Simulation summary

- Ca2SnBi [P4/mmm]: HSE06 hybrid DFT cell volume V 118.3 Å³, number of atoms in the cell 4
- LiBaAlSb2 [I-4m2]: GGA-PBEsol cell volume V 271.2 Å³, number of formula units Z 2
- Mo2RuTe4 [P-1]: GGA-PBEsol cell volume V 342.2 Å³, number of formula units Z 2
- Hf2Co3Si4 [P-3m1]: PET-OMat-S (machine-learned potential) cell volume V (Z = 1) 136.5 Å³, volume per atom 15.17 Å³
- BiAl3Te6 [P-31m]: r2SCAN+rVV10 cell volume V (20 atoms) 664.4 Å³
- 2H-tantalum(IV) selenide: r2SCAN+D4 cell volume V (Z = 2) 135.7 Å³
- ScAl2B6 [P6/mmm]: vdW-DF3-opt2 cell volume V 80.95 Å³, number of formula units Z 1, volume per atom 8.994 Å³
- ZrCo4Ga3 [P4/mmm]: r2SCAN meta-GGA cell volume V 102.8 Å³, number of formula units Z 1
- MnRu2NiAl4 [Cmmm]: GGA-PBEsol cell volume V (Z = 4) 408.6 Å³
- FeS [Pnnm]: r2SCAN meta-GGA cell volume V (Z = 4) 150.3 Å³
- tungsten mononitride (WN) [P6_3/mmc]: GGA-PBEsol cell volume V (4 atoms) 39.58 Å³, volume per atom 9.896 Å³
- Li4PCl [R-3m]: GGA-PBE cell volume V (hexagonal axes) 335.4 Å³, number of atoms in the cell 18
- aluminium arsenide (AlAs): r2SCAN+D3(BJ) cell volume V (8 atoms) 181.1 Å³
- Ta3Cr [P4/mmm]: DFT-LDA cell volume V 62.70 Å³, number of formula units Z 1
- LaOs3Si2 [P6/mmm]: r2SCAN meta-GGA cell volume V 101.6 Å³, number of formula units Z 1
- Zn2VO4 [Imma]: r2SCAN+U cell volume V 295.7 Å³, number of atoms in the cell 28
- BiSbV2O8 [I-4]: GGA-PBEsol cell volume V 293.9 Å³, number of atoms in the cell 24
- Y2RuH6 [Fm-3m]: GGA-PBEsol cell volume V 347.4 Å³, number of formula units Z 4, volume per atom 9.650 Å³
- Cu2CdHfSe4 [Fmm2]: SevenNet-0 (machine-learned potential) cell volume V 807.7 Å³, number of formula units Z 4
- Nb3Co2Cu [P4/mmm]: HSE06 hybrid DFT cell volume V 84.51 Å³, number of formula units Z 1
- Sr3NbN3 [Cmcm]: GGA-PBEsol cell volume V (Z = 4) 549.8 Å³
- WVSe3Te [P3m1]: HSE06+D3(BJ) cell volume V (12 atoms) 238.7 Å³, volume per atom 19.89 Å³
- BiSbTe2S [P2/m]: r2SCAN+D3(BJ) cell volume V (Z = 2) 308.6 Å³
- IrNi5 [C2/m]: r2SCAN meta-GGA (remark: doubtful) cell volume V (12 atoms) 135.5 Å³